Computed values

According to r²SCAN, FeHf<sub>2</sub>NbO<sub>8</sub> (#35) has a cell volume V (Z = 2) of 282.7 Å³.

At the MACE-MPA-0 (machine-learned potential) level, AlInO<sub>3</sub> (#194) shows a cell volume V (Z = 2) of 112.3 Å³.

At the r²SCANh level, BaSr<sub>3</sub>Ti<sub>4</sub>O<sub>12</sub> (#123) shows a cell volume V (20 atoms) of 240.6 Å³.

At the LDA level, Pb8S3Se4Te (P4/mmm) shows a cell volume V of 443.5 Å³ and a number of formula units Z of 1.

At the r²SCAN level, KLu<sub>2</sub>F<sub>7</sub> (#65) shows a cell volume V (20 atoms) of 321.2 Å³.

At the r²SCAN+U level, ZnSnMo<sub>2</sub>O<sub>6</sub> (#146) shows a cell volume V (hexagonal axes, 30 atoms) of 356.7 Å³ and a volume per atom of 11.89 Å³.

According to r²SCAN, Nb2Te2Se (C2/m) has a cell volume V of 472.8 Å³ and a number of formula units Z of 4.

According to mBEEF, MgCdPd<sub>3</sub>Si (#160) has a cell volume V (hexagonal axes) of 285.6 Å³ and a number of formula units Z of 3.